## Zn3InAlSe6 in R3, holes
HSE06 + spin-orbit coupling results
peak relaxation-time-normalized power factor at 300 K: 5.1 ×10¹⁰ W/(m K² s)
peak relaxation-time-normalized power factor at 600 K: 16 ×10¹⁰ W/(m K² s)
peak relaxation-time-normalized power factor at 900 K: 29 ×10¹⁰ W/(m K² s)

## Ca2Hf3O8 in C2/m, electrons
HSE06 + spin-orbit coupling results
peak relaxation-time-normalized power factor at 300 K: 6.2 ×10¹⁰ W/(m K² s)
peak relaxation-time-normalized power factor at 600 K: 20 ×10¹⁰ W/(m K² s)
peak relaxation-time-normalized power factor at 900 K: 37 ×10¹⁰ W/(m K² s)

## beta-MoSi2 in P6222, conduction-band electrons
r2SCAN + spin-orbit coupling results
remark: The undoped crystal's own electrons and holes change the coefficient by 10 μV/K or more up to 10¹⁹ per cm³ at 300 K, up to 10²⁰ at 600 K and up to 10²⁰ at 900 K, and the second set's often at heavier doping and lower temperature too. Those values, of which some even have their sign reversed, hang on the gap, and on giving electrons and holes the same relaxation time. HSE06 gives these bands a gap of 0.54 eV
peak relaxation-time-normalized power factor at 300 K: 7.6 ×10¹⁰ W/(m K² s)
peak relaxation-time-normalized power factor at 600 K: 18 ×10¹⁰ W/(m K² s)
peak relaxation-time-normalized power factor at 900 K: 27 ×10¹⁰ W/(m K² s)

## ordered Hf0.75Ti0.25O2 in I-42m, p-type transport
HSE06 + spin-orbit coupling results
peak relaxation-time-normalized power factor at 300 K: 20 ×10¹⁰ W/(m K² s)
peak relaxation-time-normalized power factor at 600 K: 45 ×10¹⁰ W/(m K² s)
peak relaxation-time-normalized power factor at 900 K: 53 ×10¹⁰ W/(m K² s)

## Sr2ZnP2 in Cmc21, p-type transport
HSE06 + spin-orbit coupling results
peak relaxation-time-normalized power factor at 300 K: 5.8 ×10¹⁰ W/(m K² s)
peak relaxation-time-normalized power factor at 600 K: 19 ×10¹⁰ W/(m K² s)
peak relaxation-time-normalized power factor at 900 K: 32 ×10¹⁰ W/(m K² s)

## BaP4Te2 in Pnma, p-type transport
HSE06 + spin-orbit coupling results
peak relaxation-time-normalized power factor at 300 K: 11 ×10¹⁰ W/(m K² s)
peak relaxation-time-normalized power factor at 600 K: 16 ×10¹⁰ W/(m K² s)
peak relaxation-time-normalized power factor at 900 K: 17 ×10¹⁰ W/(m K² s)

## α-TiNBr in Pmmn, holes
HSE06 + spin-orbit coupling results
peak relaxation-time-normalized power factor at 300 K: 6.9 ×10¹⁰ W/(m K² s)
peak relaxation-time-normalized power factor at 600 K: 15 ×10¹⁰ W/(m K² s)
peak relaxation-time-normalized power factor at 900 K: 27 ×10¹⁰ W/(m K² s)

## La4N2S3 in C2/m, conduction-band electrons
r2SCAN + spin-orbit coupling results
peak relaxation-time-normalized power factor at 300 K: 8.0 ×10¹⁰ W/(m K² s)
peak relaxation-time-normalized power factor at 600 K: 16 ×10¹⁰ W/(m K² s)
peak relaxation-time-normalized power factor at 900 K: 23 ×10¹⁰ W/(m K² s)